Computed values

Compound	Space group	Case	Method	Remark	Result
cubic Pd2HfGa	Fm-3m, no. 225	-	optB86b-vdW	-	lattice parameter a 6.378 Å
monoclinic YBS3O12	C2/c, no. 15	Ge-for-B substitution (GeB), in the growth environment that most promotes this defect	r2SCAN with HSE06 band edges	-	formation energy with the Fermi level at midgap 1.75 eV
orthorhombic InScO3	Imma, no. 74	using the YScO3 cell parameters	HSE06 hybrid DFT	-	theoretical bandgap energy 2.63 eV
rhombohedral Na6SeO6	R-3, no. 148	-	HSE06 hybrid DFT	-	theoretical bandgap energy 3.05 eV
rhombohedral B7As2Sb5	R3m, no. 160	-	DFT (PBEsol)	-	harmonic average of the effective mass of holes over crystal directions 0.227 m₀; shear modulus (VRH average) 93.52 GPa; Young's modulus (Voigt–Reuss–Hill average) 219.7 GPa; elastic stiffness coefficient c11 244.9 GPa; elastic stiffness coefficient c12 50.52 GPa
CuAlBr4	P-42c	electrons	r2SCAN+SOC	-	absolute Seebeck coefficient S(T = 600 K) at doping level N = 1e+18 cm⁻³ -442 uV/K; absolute Seebeck coefficient S(T = 600 K) at doping level N = 1e+19 cm⁻³ -249 uV/K; absolute Seebeck coefficient S(T = 600 K) at doping level N = 1e+20 cm⁻³ -91 uV/K
monoclinic Tl2ErYS4	P2/m, no. 10	-	HSE06 hybrid DFT	4f levels left out	theoretical bandgap energy 1.95 eV
tetragonal Pt6Cu2Al	P42/mnm, no. 136	-	r2SCAN meta-GGA	-	interband contribution to ε2 at 0.5 eV 156; interband contribution to ε2 at 0.75 eV 93; interband contribution to ε2 at 1 eV 62; interband contribution to ε2 at 1.25 eV 49; interband contribution to ε2 at 1.5 eV 36; interband contribution to ε2 at 2 eV 22
hexagonal TaRhGa	P63/mmc, no. 194	-	r2SCAN meta-GGA	-	shear elastic modulus 55.5 GPa; E-modulus 153 GPa; ν 0.38; density ρ 13 g/cm³; hydrostatic bulk modulus 211 GPa; universal anisotropy factor AU 1.6
orthorhombic RuPtO4	Cmmm, no. 65	under 6 GPa	r2SCAN meta-GGA	-	longest Ru–neighbour distance in the first coordination sphere 1.968 Å; volume change -2.120 %
cubic AcTl3	Pm-3m, no. 221	-	r2SCAN meta-GGA	-	plasma frequency ωp 5.60 eV; √⟨v_F²⟩ 8.09 ×10⁵ m/s; ρ0λ product 13.7 ×10⁻¹⁶ Ω m²
triclinic Ba10Cu5O17	P-1, no. 2	-	r2SCAN meta-GGA	-	largest atomic magnetic moment 0.36 μ_B; μ_0M_s 0.00 T; abs((N_↑ − N_↓)/(N_↑ + N_↓)) at EF 0.00 %; ferromagnetic stabilization energy relative to the lowest competing magnetic order -6 meV per magnetic atom
Sn2SSeTe2	C2	C2 order with 50% unlike pairs	B3PW91	doubtful: it includes the strain energy of another functional's geometry	ΔE relative to the C2 ordered structure (100% unlike pairs) 8.419 meV atom⁻¹
orthorhombic Ca3BiSb	Pmmn, no. 59	-	r2SCAN and r2SCAN+rVV10	has imaginary modes	ε∞ 9.50; optical refractive index 3.08; birefringence Δn 0.115; optical reflectivity at photon energies below Eg 0.260; optical polarizability 29.4 Å³ per formula unit; maximum polar LO phonon wavenumber 241 cm⁻¹
tetragonal BaPdPtGe2	I-4m2, no. 119	-	r2SCAN meta-GGA	-	absorption cross section per unit volume of a small sphere in water from 400 to 700 nm 28 μm²/μm³; absorption cross section per unit volume of a small sphere in water from 700 to 1350 nm 7.5 μm²/μm³
γ-BIBO	-	F-for-O substitution (FO), Wyck. 4e, frac. coords [0.23, 0.58, 0.94]	r2SCAN with HSE06 band edges	-	zero-phonon energy for hole capture at a centre of charge 0 3.64 eV; structural relaxation energy after a defect of charge 0 captures a hole 1.19 eV; mean energy of the phonons coupled to hole capture by a centre of charge 0 59 meV; lower bound on the electron–phonon coupling strength (Huang–Rhys S) for hole capture at defect charge 0 20.1; classical NMP hole-capture barrier (initial charge state 0) 1.27 eV; free-to-bound emission peak (radiative hole capture, initial q = 0) 2.45 eV
hexagonal Er3CuSiS7	P63, no. 173	-	r2SCAN meta-GGA	signs depend on the cell's orientation	r33^ion -0.73 pm/V; r13^ion 0.95 pm/V; r51^ion 0.14 pm/V; r41^ion -0.01 pm/V
tetragonal LaGa6	P4/mmm, no. 123	-	HSEsol	-	mean density of states in a window of roughly ±0.2 eV centred on EF 0.148 states/eV per atom
rhombohedral SrSeF6	R-3m, no. 166	-	r2SCAN meta-GGA	-	per-atom electron population of the occupied Se(4p) states 1.6; centre of gravity of the occupied Se 4p states with respect to the top of the valence band -6.72 eV; per-atom electron population of the occupied F(2p) states 5.5; centre of gravity of the occupied F 2p states with respect to the top of the valence band -3.70 eV
rhombohedral NaSmS2	R-3m, no. 166	T = 300 K	r2SCAN meta-GGA	-	median mean free path Λ of thermal energy carriers 19 nm; median speed of heat-carrying phonons 2.4 km/s; median relaxation time of heat-carrying phonons 7.5 ps
tantalum(110)/Pm(0001) stack	-	-	r2SCAN+rVV10	-	W_sep 3.01 J/m²; shortest interfacial contact distance 3.01 Å; Φ(film) − Φ(substrate) 1.70 eV
Fe2Rh4ZnGa	P4/mmm	(101) surface, ending in half a plane of ZnGa over 2 Rh	r2SCAN meta-GGA	-	WF 4.46 eV
trigonal K3PbCd2F9	P-3m1, no. 164	-	r2SCAN meta-GGA	-	me* in the ab plane 0.53 m₀; me* along c 0.55 m₀
tetragonal In2Al5Sb7	I-4m2, no. 119	neutral vacancy on the In sublattice (VIn), 28-atom supercell, elemental reference states	r2SCAN+D3(BJ)	doubtful: it includes the strain energy of another functional's geometry	formation energy E_f 3.12 eV
VNICl3	P-1	sheet, 1 layer	PET-OMAD-S+D3(BJ) (machine-learned potential)	-	cleavage energy Ecl 0.29 J/m²
orthorhombic Mg3SeS2	Immm, no. 71	vanadium-for-Mg substitution, 4i, frac. coords. 0 0 0.33, growth conditions minimizing the defect's E_form	r2SCAN with HSE06 band edges	-	formation energy with the Fermi level at midgap 0.31 eV
orthorhombic RhPt2B	Pmmn, no. 59	-	r2SCAN meta-GGA	-	Re(ε) at 633 nm -11; dielectric loss factor ε″ at 633 nm wavelength 17
tetragonal Y2Pt3GaAl4	P-4m2, no. 115	-	r2SCAN meta-GGA	-	450 nm reflectance 46 %; 550 nm reflectance 54 %; 633 nm reflectance 66 %; 650 nm reflectance 67 %
monoclinic C7H5ClN2O	P21/c, no. 14	-	r2SCAN+rVV10	-	m*_DOS (electrons) 6.8 m₀; 300 K effective density of conduction-band states NC 4.5e+20 per cm³; E_CB2 − E_CB1 0.00 eV; mh* 3.6 m₀; hole density-of-states effective mass 5.0 m₀; effective DOS Nv (T = 300 K) 2.8e+20 per cm³
orthorhombic chloroaniline (C6H6ClN)	Pnma, no. 62	-	r2SCAN+rVV10	-	mean Bader charge on carbon atoms 0.06 e; mean Bader charge on hydrogen atoms 0.19 e; mean Bader charge on nitrogen atoms -1.25 e; mean Bader charge on chlorine atoms -0.29 e
monoclinic C15H13N3	P21, no. 4	-	r2SCAN+rVV10 shifted to the HSE06 gap	-	refractive index at 589 nm for light polarized at 19° to a 1.75; nb(589 nm) 1.89; refractive index at 589 nm at 29° to the c axis 1.92
tetragonal Mg2SeS	P-4m2, no. 115	electron carriers	HSE06+SOC	-	maximum power factor divided by relaxation time at 300 K with a Seebeck coefficient magnitude of at least 100 μV/K 2.1 ×10¹⁰ W/(m K² s); maximum power factor divided by relaxation time at 600 K with a Seebeck coefficient magnitude of at least 100 μV/K 5.8 ×10¹⁰ W/(m K² s); maximum power factor divided by relaxation time at 900 K with a Seebeck coefficient magnitude of at least 100 μV/K 13 ×10¹⁰ W/(m K² s)